Calculated properties

Task: estimate the HSEsol result for GaIn5Co4Mn2 [No. 139] (remark: another spin order may be lower).
Answer: total spin moment 14.05 μB/formula unit

Task: estimate the DFT-r2SCAN result for InBF4 (indium(I) tetrafluoroborate) [No. 62].
Answer: magnetic moment 0.00 μB per formula unit

Q: What does DFT-r2SCAN give for TcMoSb [No. 216]?
A: The total magnetic moment per formula unit is 0.00 μ_B.

Q: What does r2SCAN+rVV10 give for In3Ca [No. 194]?
A: The magnetic moment per formula unit is 0.00 μB.

Q: What does DFT-r2SCAN give for Pu2NiCaN4 [No. 63]?
A: The total spin moment per formula unit is 6.0 μB.

Q: What does DFT-r2SCAN give for CrFeNiO4 [No. 74]?
A: The magnetic moment per formula unit is 0.00 μB.

Task: estimate the DFT-PBE result for Nb3YO6 [No. 189].
Answer: magnetic moment 0.00 μB per formula unit

Q: What does DFT-r2SCAN give for cubic Laves phase LaAl2 [Fd-3m]?
A: The magnetic moment per formula unit is 0.00 μB.